r²SCAN+U+rVV10 predicts that SrMn3Br8 (R-3m) has a size of the Mn NMR quadrupolar coupling CQ of 11.2 MHz and a Mn NQR frequency ν_NQR (highest line) of 3.04 MHz.
r²SCAN+U gives Li3TiV2O6 (P-1) a size of the V NMR quadrupolar coupling CQ of 5.08 MHz and a V NQR frequency ν_NQR (highest line) of 1.08 MHz.
r²SCAN+rVV10 gives TiMo2Te6 (C2/m) a size of the Mo NMR quadrupolar coupling CQ of 4.43 MHz and a Mo NQR frequency ν_NQR (highest line) of 1.30 MHz.
DFT (r2SCAN) gives Ti2VC3 (Immm) a size of the V NMR quadrupolar coupling CQ of 1.47 MHz and a V NQR frequency ν_NQR (highest line) of 0.313 MHz.